First-principles data

* Sr5In2Al3Sn (P-6m2, #187): DFT (r2SCAN) energy above hull 17 meV/atom, cohesive energy 3.03 eV/atom, states at Fermi level 0.39 per eV per atom, unenhanced Sommerfeld coefficient 10.0 mJ/(mol K²), density 4.36 g/cm³, formation energy with spin-orbit coupling -0.501 eV/atom
* CaMg3Cu2 (P6/mmm, #191): DFT (r2SCAN) energy above hull 94 meV/atom, cohesive energy 2.54 eV/atom, states at Fermi level 0.40 per eV per atom, unenhanced Sommerfeld coefficient 5.70 mJ/(mol K²), density 3.20 g/cm³
* Hf5Ti (P-62m): DFT (r2SCAN) energy above hull 26 meV/atom, cohesive energy 6.06 eV/atom, states at Fermi level 0.69 per eV per atom, unenhanced Sommerfeld coefficient 9.78 mJ/(mol K²), density 12.09 g/cm³, formation energy with spin-orbit coupling 0.020 eV/atom
* Cd4O3F (Pmn21, #31): DFT (r2SCAN) energy above hull 122 meV/atom, cohesive energy 3.00 eV/atom, states at Fermi level 0.12 per eV per atom, unenhanced Sommerfeld coefficient 2.24 mJ/(mol K²), density 6.27 g/cm³
* La2Y3Au2 (C2/m, #12): DFT (r2SCAN) energy above hull 35 meV/atom, cohesive energy 4.42 eV/atom, states at Fermi level 0.93 per eV per atom, unenhanced Sommerfeld coefficient 15.33 mJ/(mol K²), density 7.47 g/cm³, formation energy with spin-orbit coupling -0.583 eV/atom
* Fe2RhO (P3m1): DFT (r2SCAN) energy above hull 229 meV/atom, cohesive energy 5.02 eV/atom, states at Fermi level 0.68 per eV per atom, unenhanced Sommerfeld coefficient 6.44 mJ/(mol K²), density 7.86 g/cm³
* ErCo3Si2 (Imma, #74): DFT (r2SCAN) energy above hull 15 meV/atom, states at Fermi level 0.28 per eV per atom, unenhanced Sommerfeld coefficient 3.90 mJ/(mol K²), density 8.46 g/cm³
* Li3MgHg2 (P-3m1, #164): DFT (r2SCAN) energy above hull 0.0 meV/atom, cohesive energy 1.56 eV/atom, states at Fermi level 0.29 per eV per atom, unenhanced Sommerfeld coefficient 4.08 mJ/(mol K²), density 6.78 g/cm³, formation energy with spin-orbit coupling -0.370 eV/atom